Simulation summary

Compound & Space group & Theory & Result \\
\hline
Y₃Ag₂In₄ & C2/m & r²SCAN & ρλ product along the least favorable axis 30.5 ×10⁻¹⁶ Ω m²; spin polarisation of the current 16 % \\
CaCu2GaAl & Imm2 & r²SCAN & ρλ product along the least favorable axis 10.4 ×10⁻¹⁶ Ω m² \\
Mg₈RuIr₂ & Immm & r²SCAN & ρλ product along the least favorable axis 31.1 ×10⁻¹⁶ Ω m² \\
Ni₇PdSi₈ & P-1 & r²SCAN & ρλ product along the least favorable axis 17.0 ×10⁻¹⁶ Ω m² \\